Simulation summary

Rb3Be2PaO6 [P-3m1] | DFT (r2SCAN) | average QTAIM charge of Rb: 0.84 e | average QTAIM charge of Be: 1.74 e | average QTAIM charge of Pa: 2.96 e | average QTAIM charge of O: -1.49 e
Ga0.75Fe0.188Co0.062 metallic glass | DFT (r2SCAN) (remark: a learned potential made the glass) | harmonic vibrational heat capacity per unit mass at 100 K: 0.249 J/(g K) | harmonic vibrational heat capacity per unit mass at 150 K: 0.304 J/(g K) | harmonic vibrational heat capacity per unit mass at 200 K: 0.331 J/(g K) | harmonic vibrational heat capacity per unit mass at 250 K: 0.346 J/(g K) | harmonic vibrational heat capacity per unit mass at 300 K: 0.354 J/(g K) | harmonic vibrational heat capacity per unit mass at 400 K: 0.363 J/(g K)
F-43m ZnTe(110) on F-43m TiNiSn(110) | r2SCAN+rVV10 with HSE06 band edges | valence band lineup (film measured from the substrate): -0.813 eV | conduction band lineup (film measured from the substrate): 0.625 eV
MgGe(BO3)2 [R-3] | DFT (r2SCAN) | E_above_hull: 0.0 meV atom⁻¹ | cohesive energy per atom: 5.98 eV atom⁻¹ | crystallographic density Dx: 4.10 g/cm^3
ZnAgHf4 [P4/mmm, no. 123] | DFT (r2SCAN) | N(EF) including spin-orbit coupling: 0.52 per eV per atom
C4H6CdO6 [P-1, no. 2] | r2SCAN+rVV10 | average QTAIM charge of Cd: 1.42 e | average QTAIM charge of H: 0.46 e | average QTAIM charge of C: 0.83 e | average QTAIM charge of O: -1.25 e
TiAl2MnO6 [R3, no. 146], T = 300 K | r2SCAN+U | 50% quantile of the κL-weighted phonon frequency distribution: 88 cm^-1 | 90% quantile of the κL-weighted phonon frequency distribution: 209 cm^-1
Au2HgS2 [C2/m, no. 12] | r2SCAN with spin–orbit coupling | SOC-induced valence-band spin splitting: 0.00 meV | linear-in-k valence-band spin-splitting parameter: 0.00 eV Å | SOC-induced conduction-band spin splitting: 0.00 meV | CB spin-splitting coefficient α: 0.00 eV Å
Y3GaO6 [Cmc21] | DFT (r2SCAN) | average electron effective mass: 0.50 m_0
Ba4NaB3N6 [Im-3m, no. 229] | LAK | E_form: -1.21 eV atom⁻¹
BiZnBaF [P4/nmm, no. 129] | r2SCAN+rVV10 | EFG Vzz (F): -0.29 ×10²¹ V/m² | electric field gradient asymmetry η at the fluorine nucleus: 0.00
spinel Cr2MgS4 | DFT (r2SCAN) | B/G: 2.47 | vl: 6.49 km/s | S-wave velocity VS: 3.33 km/s | mean sound velocity vm: 3.73 km/s | Debye temp.: 417 K | theoretical minimum κL: 1.0 W/m·K